Computed values

crystal, space group, functional, result
TaSi3C2Ge2, Pm, PET-OMat-S (machine-learned potential), volume of the unit cell (8 atoms) 116.9 Å³
VPo2, "C2/m, monoclinic", r2SCAN+rVV10, volume of the unit cell 170.6 Å³; number of formula units Z 2
Ca4IrZn, C2/c, GGA-PBEsol, volume of the unit cell (24 atoms) 671.0 Å³
VCr2GaN2, "Cmcm, orthorhombic", r²SCAN, volume of the unit cell (24 atoms) 259.7 Å³
PdFe2NbTi2, "I4/mmm, tetragonal", HSE, volume of the unit cell (Z = 4) 333.1 Å³
SnHgSe, "P3m1, trigonal", LDA, volume of the unit cell (3 atoms) 73.84 Å³
Al2BN3, "C2, monoclinic", r²SCAN, volume of the unit cell (12 atoms) 107.4 Å³
AlGa2BiN4, "Ama2, orthorhombic", HSE, volume of the unit cell 416.3 Å³; number of atoms in the cell 32; volume per atom 13.01 Å³
RbB2C6, "Amm2, orthorhombic", PET-OMat-S (machine-learned potential), volume of the unit cell (Z = 2) 269.4 Å³; volume per atom 14.96 Å³
Ag2H6P2IBr, "Pm, monoclinic", r²SCAN, volume of the unit cell (12 atoms) 222.8 Å³
Zn3Cd2Se3Te2, "R3m, rhombohedral", vdW-DF-cx, volume of the unit cell (hexagonal axes) 840.7 Å³; number of formula units Z 3
Nb2TaP3, "Immm, orthorhombic", PET-MAD-S 1.6 (machine-learned potential), volume of the unit cell 198.4 Å³; number of atoms in the cell 12
ZnNi2B, "C2/m, monoclinic", r²SCAN, volume of the unit cell 157.9 Å³; number of formula units Z 4
AuCuRb2C4, "Pmmm, orthorhombic", HSE, volume of the unit cell 215.6 Å³; number of atoms in the cell 8
zinc-blende TiN, -, TPSS, volume of the unit cell (8 atoms) 97.21 Å³
Li2Sb2O3Te3, R3, GGA-PBEsol, "volume of the unit cell (hexagonal axes, Z = 3) 617.7 Å³"
ZrHfN2, "P4/mmm, tetragonal", GGA-PBE, volume of the unit cell 47.71 Å³; number of atoms in the cell 4
NpScBa2S6, "P2_1/c, monoclinic", r2SCAN+rVV10, volume of the unit cell 512.4 Å³; number of atoms in the cell 20
CoNiGe4, R-3m, SevenNet-l3i5 (machine-learned potential), "volume of the unit cell (hexagonal axes, 18 atoms) 269.2 Å³; volume per atom 14.96 Å³"
CsAsF4, "C2, monoclinic", LDA, volume of the unit cell 226.5 Å³; number of formula units Z 2
ReCoS4, "Cmmm, orthorhombic", PET-OMAD-S (machine-learned potential), volume of the unit cell 193.6 Å³; number of atoms in the cell 12; volume per atom 16.13 Å³
Nb20Sc4S41, "R3m, rhombohedral", r2SCAN+rVV10, volume of the unit cell (hexagonal axes) 3840 Å³; number of formula units Z 3
Al3Ru4Ta, "P4/mmm, tetragonal", SCAN, volume of the unit cell 109.7 Å³; number of formula units Z 1
GaBSi4P2, "I-4, tetragonal", mBEEF, volume of the unit cell (Z = 2) 276.4 Å³